PBE gives pyrite-type nickel diphosphide a unit cell volume (12 atoms) of 163.2 Å³.

LDA gives tetragonal CaNO2Sb [I4/mcm] a unit cell volume of 241.9 Å³ and a number of atoms in the cell of 20.

PBEsol predicts that monoclinic CrPt5 [Pm] has a unit cell volume (Z = 1) of 88.12 Å³.

PBE predicts that tetragonal Ni9PrSi2 [I4_1/amd] has a unit cell volume of 599.0 Å³ and a number of formula units Z of 4.

HSE06+D3 gives hexagonal molybdenum(IV) selenide [P6_3/mmc] a unit cell volume of 114.3 Å³ and a number of formula units Z of 2.

r2SCAN predicts that Ru2SiGe3 [P3m1] has a cell volume of 101.7 Å³, a number of atoms in the cell of 6 and a volume per atom of 16.95 Å³.

r2SCAN+U predicts that orthorhombic chromium(IV) oxide [Pbca] has a conventional cell volume (24 atoms) of 237.4 Å³ and a volume per atom of 9.890 Å³.

PBEsol predicts that cubic AlCrMnTi [F-43m] has a volume of the conventional unit cell of 211.5 Å³ and a number of atoms in the cell of 16.

r2SCAN+rVV10 gives rock-salt lanthanum monophosphide a cell volume V of 221.5 Å³ and a number of atoms in the cell of 8.

r2SCAN+rVV10 predicts that orthorhombic AgNaTe [Pnma] has a conventional cell volume of 296.0 Å³ and a number of atoms in the cell of 12.

r2SCAN+D3(BJ) predicts that rhombohedral BaCu2In [R3m] has a unit-cell volume (hexagonal axes) of 297.1 Å³, a number of atoms in the cell of 12 and a volume per atom of 24.76 Å³.

vdW-DF3-opt2 predicts that tetragonal sodium tetrathiophosphate [P-42_1c] has a unit cell volume of 333.8 Å³ and a number of formula units Z of 2.

vdW-DF-C09 gives 2H-niobium(IV) selenide [P6_3/mmc] a volume of the unit cell of 131.4 Å³ and a number of atoms in the cell of 6.

r2SCAN+rVV10 gives triclinic IrMo2Nb3Te8 [P1] a volume of the unit cell (Z = 1) of 367.6 Å³.

SCAN+rVV10 predicts that NiCuS2 [P-4m2] has a conventional cell volume (4 atoms) of 66.71 Å³.

SevenNet-l3i5 (machine-learned potential) predicts that LuN [Fm-3m] has a unit-cell volume of 107.5 Å³ and a number of atoms in the cell of 8.